Calculated properties

According to r2SCAN, Pt3Rh2Fe3 [Immm, No. 71] has a sizes of spin moments (with spin-orbit coupling, Fe) of 3.36 μB, a sizes of spin moments (with spin-orbit coupling, Rh) of 0.69 μB, a sizes of spin moments (with spin-orbit coupling, Pt) of 0.39 μB and a net spin moment (with spin-orbit coupling) of 12.23 μB per formula unit.
According to r2SCAN+rVV10, RhCr3Te8 [R-3m, No. 166] has a sizes of spin moments (with spin-orbit coupling, Cr) of 2.92 μB, a sizes of spin moments (with spin-orbit coupling, Te) of 0.14 μB and a net spin moment (with spin-orbit coupling) of 7.61 μB per formula unit.
At the r2SCAN level, Ir4Rh5Cr4 [I4/m, No. 87] shows a sizes of spin moments (with spin-orbit coupling, Cr) of 2.65 μB and a sizes of spin moments (with spin-orbit coupling, Rh) of 0.23 μB.
At the r2SCAN level, InTaCo2 [Fm-3m, No. 225] shows a sizes of spin moments (with spin-orbit coupling, Co) of 1.20 μB and a net spin moment (with spin-orbit coupling) of 2.00 μB per formula unit.
According to r2SCAN+U, PuRhSc2O8 [Cmmm, No. 65] has a sizes of spin moments (with spin-orbit coupling, Rh) of 0.53 μB and a sizes of spin moments (with spin-orbit coupling, Pu) of 2.15 μB.
According to r2SCAN+U, CoPtO4 [Fdd2] has a sizes of spin moments (with spin-orbit coupling, Pt) of 0.24 μB, a sizes of spin moments (with spin-orbit coupling, O) of 0.12 μB and a net spin moment (with spin-orbit coupling) of 0.91 μB per formula unit.
At the r2SCAN level, W2Ti [P-3m1, No. 164] shows a sizes of spin moments (with spin-orbit coupling, Ti) of 0.32 μB.
According to r2SCAN, Co9NbTa2 [R-3m, No. 166] has a sizes of spin moments (with spin-orbit coupling, Ta) of 0.27 μB, a sizes of spin moments (with spin-orbit coupling, Nb) of 0.35 μB and a net spin moment (with spin-orbit coupling) of 5.65 μB per formula unit.
According to r2SCAN+rVV10, NbCs2I4Cl2 [I4/mmm, No. 139] has a sizes of spin moments (with spin-orbit coupling, Nb) of 0.60 μB.
According to r2SCAN, Au2Pd5Fe [I4/mmm, No. 139] has a sizes of spin moments (with spin-orbit coupling, Fe) of 3.59 μB and a net spin moment (with spin-orbit coupling) of 4.27 μB per formula unit.
At the r2SCAN+rVV10 level, TaCs2Cl4F2 [C2/m, No. 12] shows a sizes of spin moments (with spin-orbit coupling, Ta) of 0.33 μB.
According to r2SCAN, Cu2Pt3Fe3 [Immm, No. 71] has a sizes of spin moments (with spin-orbit coupling, Pt) of 0.33 μB and a net spin moment (with spin-orbit coupling) of 10.38 μB per formula unit.
According to r2SCAN, Y2Fe2Rh2IrB4 [Fmmm] has a sizes of spin moments (with spin-orbit coupling, Fe) of 0.32 μB.
According to r2SCAN, V2FePt9 [P4/mmm] has a sizes of spin moments (with spin-orbit coupling, V) of 1.50 μB and a sizes of spin moments (with spin-orbit coupling, Fe) of 3.60 μB.
At the r2SCAN+rVV10 level, CrBiSe2 [P21/m, No. 11] shows a sizes of spin moments (with spin-orbit coupling, Cr) of 2.81 μB.
At the r2SCAN+U+rVV10 level, MnPbBr6 [P-31m, No. 162] shows a sizes of spin moments (with spin-orbit coupling, Mn) of 3.61 μB and a net spin moment (with spin-orbit coupling) of 3.04 μB per formula unit.
According to r2SCAN+U, PuNiBa2O6 [Fm-3m, No. 225] has a sizes of spin moments (with spin-orbit coupling, Ni) of 1.63 μB, a sizes of spin moments (with spin-orbit coupling, Pu) of 2.05 μB and a net spin moment (with spin-orbit coupling) of 3.87 μB per formula unit.
According to r2SCAN+rVV10, RbNaOsCl6 [C2] has a sizes of spin moments (with spin-orbit coupling, Os) of 1.11 μB.
According to r2SCAN, Sc3FeSn3 [C2/m] has a sizes of spin moments (with spin-orbit coupling, Fe) of 2.53 μB.
At the r2SCAN+U level, NiBiLaBaO6 [P1, No. 1] shows a sizes of spin moments (with spin-orbit coupling, Ni) of 1.67 μB.
According to r2SCAN+U, Pt2CoK2O6 [C2/m, No. 12] has a sizes of spin moments (with spin-orbit coupling, Co) of 2.61 μB and a net spin moment (with spin-orbit coupling) of 3.00 μB per formula unit.
According to r2SCAN, Pt14CoV [P4/mmm, No. 123] has a sizes of spin moments (with spin-orbit coupling, V) of 1.18 μB, a sizes of spin moments (with spin-orbit coupling, Co) of 2.28 μB and a net spin moment (with spin-orbit coupling) of 2.82 μB per formula unit.
According to r2SCAN, CaHfRuO6 [P-31c] has a sizes of spin moments (with spin-orbit coupling, Ru) of 1.13 μB and a net spin moment (with spin-orbit coupling) of 1.99 μB per formula unit.
At the r2SCAN+U+rVV10 level, MnTl2GeCl6 [R-3, No. 148] shows a sizes of spin moments (with spin-orbit coupling, Mn) of 4.44 μB.